We ran r2SCAN+rVV10 on rhombohedral BiTlTe₂ (space group R-3m) and found that its EFG tensor eigenvalue Vzz for Te is -1.49 ×10²¹ V/m² and its EFG asymmetry (Te) is 0.00.

When rhombohedral CaRb₃Cs₃Cl₈ (space group R-3m) is calculated with r2SCAN+rVV10, the EFG tensor eigenvalue Vzz for Cs is -7.37 ×10²¹ V/m², the EFG asymmetry (Cs) is 0.72, the magnitude of e²qQ/h at the Cs site is 0.611 MHz, the maximum cesium nuclear quadrupole resonance (NQR) frequency is 0.124 MHz, the EFG tensor eigenvalue Vzz for Rb is 3.32 ×10²¹ V/m² and the EFG asymmetry (Rb) is 0.52.

When VNiRuGe (space group I-4m2) is calculated with r2SCAN, the EFG tensor eigenvalue Vzz for Ge is 4.04 ×10²¹ V/m², the EFG asymmetry (Ge) is 0.00, the magnitude of e²qQ/h at the Ge site is 19.2 MHz and the maximum germanium nuclear quadrupole resonance (NQR) frequency is 3.19 MHz.

When monoclinic CuC₃₂N₈Cl₁₆ (space group C2/m) is calculated with r2SCAN+rVV10, the EFG tensor eigenvalue Vzz for Cu is -1.65 ×10²¹ V/m², the EFG asymmetry (Cu) is 0.03, the magnitude of e²qQ/h at the Cu site is 8.77 MHz and the maximum copper nuclear quadrupole resonance (NQR) frequency is 4.39 MHz.

We ran r2SCAN on tetragonal Sn₂ZnRhSr (space group P4/nmm) and found that its EFG tensor eigenvalue Vzz for Zn is -2.75 ×10²¹ V/m², its EFG asymmetry (Zn) is 0.00, its magnitude of e²qQ/h at the Zn site is 8.10 MHz and its maximum zinc nuclear quadrupole resonance (NQR) frequency is 2.43 MHz.

We ran r2SCAN on ThCr2Si2-type Zn₂BaP₂ and found that its EFG tensor eigenvalue Vzz for Ba is -1.75 ×10²¹ V/m², its EFG asymmetry (Ba) is 0.00, its magnitude of e²qQ/h at the Ba site is 9.97 MHz, its maximum barium nuclear quadrupole resonance (NQR) frequency is 4.99 MHz, its EFG tensor eigenvalue Vzz for Zn is -0.31 ×10²¹ V/m² and its EFG asymmetry (Zn) is 0.00.

When triclinic Mn₄MgO₄F₆ (space group P1) is calculated with r2SCAN+U, the EFG tensor eigenvalue Vzz for Mg is 1.38 ×10²¹ V/m², the EFG asymmetry (Mg) is 0.26, the magnitude of e²qQ/h at the Mg site is 6.63 MHz and the maximum magnesium nuclear quadrupole resonance (NQR) frequency is 1.96 MHz.

We ran r2SCAN on tetragonal Ga₄Zn (space group P4/mmm) and found that its EFG tensor eigenvalue Vzz for Zn is 0.43 ×10²¹ V/m², its EFG asymmetry (Zn) is 0.00, its magnitude of e²qQ/h at the Zn site is 1.26 MHz, its maximum zinc nuclear quadrupole resonance (NQR) frequency is 0.379 MHz, its EFG tensor eigenvalue Vzz for Ga is 2.16 ×10²¹ V/m² and its EFG asymmetry (Ga) is 0.06.